{"compound": "BaNi₃Zn₂", "space_group": "No. 191", "method": "HSE12s", "unit cell volume [Å³]": 98.96, "number of atoms in the cell": 6, "volume per atom [Å³]": 16.49}
{"compound": "PbZnSe₂", "space_group": "No. 166", "method": "AM05", "unit cell volume (hexagonal axes, 12 atoms) [Å³]": 283.1}